DFT results

Calculations on amorphous W60B20N20 with r²SCAN (remark: a learned potential made the glass) yield a total density of states (TDOS) at EF of 0.41 per eV per atom and a Sommerfeld constant from the bare density of states of 1.15 ×10⁻⁴ k_B/K per atom.
With r²SCAN, we obtain for Ta21W79 glass (remark: a learned potential made the glass; some cells are partly ordered) a total density of states (TDOS) at EF of 0.70 per eV per atom and a Sommerfeld constant from the bare density of states of 2.0 ×10⁻⁴ k_B/K per atom.
With r²SCAN, we obtain for Au19Cu10Zr71 glass (remark: a learned potential made the glass) a total density of states (TDOS) at EF of 0.96 per eV per atom and a Sommerfeld constant from the bare density of states of 2.8 ×10⁻⁴ k_B/K per atom.
With r²SCAN, we obtain for Cu15Ta79Ti6 glass (remark: a learned potential made the glass; some cells are partly ordered) a total density of states (TDOS) at EF of 0.82 per eV per atom and a Sommerfeld constant from the bare density of states of 2.3 ×10⁻⁴ k_B/K per atom.
Calculations on AmMoO4 (space group C2/c, no. 15) with r2SCAN+U yield a total density of states (TDOS) at EF of 0.04 per eV per atom, an unrenormalized Sommerfeld coefficient γ0 of 0.60 mJ/(mol K²), a calculated density of 8.61 g/cm³ and a formation enthalpy with spin-orbit coupling of -2.661 eV atom⁻¹.
With r²SCAN, we obtain for amorphous W70Si19Ti11 (remark: a learned potential made the glass; some cells are partly ordered) a total density of states (TDOS) at EF of 0.59 per eV per atom and a Sommerfeld constant from the bare density of states of 1.7 ×10⁻⁴ k_B/K per atom.
Calculations on B36W64 glass with r²SCAN (remark: a learned potential made the glass) yield a total density of states (TDOS) at EF of 0.41 per eV per atom and a Sommerfeld constant from the bare density of states of 1.18 ×10⁻⁴ k_B/K per atom.
With r²SCAN, we obtain for Al12W51Y20Zr17 glass (remark: a learned potential made the glass) a total density of states (TDOS) at EF of 0.79 per eV per atom and a Sommerfeld constant from the bare density of states of 2.3 ×10⁻⁴ k_B/K per atom.
Calculations on B38Ni50Ta12 glass with r²SCAN (remark: a learned potential made the glass) yield a total density of states (TDOS) at EF of 0.48 per eV per atom and a Sommerfeld constant from the bare density of states of 1.3 ×10⁻⁴ k_B/K per atom.
With r2SCAN+U, we obtain for Sr3Co2CmO8 (space group Cm) a total density of states (TDOS) at EF of 0.06 per eV per atom, an unrenormalized Sommerfeld coefficient γ0 of 0.16 ×10⁻⁴ k_B/K per atom, a calculated density of 7.05 g/cm³, a total magnetic moment of 10 μB per formula unit and a formation enthalpy with spin-orbit coupling of -2.458 eV atom⁻¹.
Calculations on Cu3CoO6 (space group Cmmm, no. 65) with r2SCAN+U yield a total density of states (TDOS) at EF of 0.21 per eV per atom, an unrenormalized Sommerfeld coefficient γ0 of 5.1 mJ/(mol K²) and a calculated density of 5.88 g/cm³.
With r²SCAN, we obtain for Cu64P23Ti13 glass (remark: a learned potential made the glass; the alloy has partly unmixed) a total density of states (TDOS) at EF of 0.35 per eV per atom and a Sommerfeld constant from the bare density of states of 1.00 ×10⁻⁴ k_B/K per atom.
With r²SCAN, we obtain for Si23Ta77 glass (remark: a learned potential made the glass) a total density of states (TDOS) at EF of 0.61 per eV per atom and a Sommerfeld constant from the bare density of states of 1.7 ×10⁻⁴ k_B/K per atom.
With r²SCAN, we obtain for Al25B6Ti69 glass (remark: a learned potential made the glass; some cells are partly ordered) a total density of states (TDOS) at EF of 0.93 per eV per atom and a Sommerfeld constant from the bare density of states of 2.6 ×10⁻⁴ k_B/K per atom.
Calculations on Tb2Tl (space group Pmmn, no. 59) with r²SCAN yield a total density of states (TDOS) at EF of 0.45 per eV per atom, an unrenormalized Sommerfeld coefficient γ0 of 3.21 mJ/(mol K²), a calculated density of 10.25 g/cm³, a net magnetic moment excluding 4f moments of 0.90 μB per formula unit and a formation enthalpy with spin-orbit coupling of -0.430 eV atom⁻¹.
With r²SCAN, we obtain for Ca70Mg5P5Zr20 glass (remark: a learned potential made the glass; the alloy has partly unmixed) a total density of states (TDOS) at EF of 1.1 per eV per atom and a Sommerfeld constant from the bare density of states of 3.0 ×10⁻⁴ k_B/K per atom.